compound, symmetry, theory, result
RuPdAs, F-43m, optB88-vdW, volume of the unit cell 198.7 Å³; number of atoms in the cell 12
TiSnSr3O7, I4mm, GGA-PBEsol, volume of the unit cell 324.2 Å³; number of formula units Z 2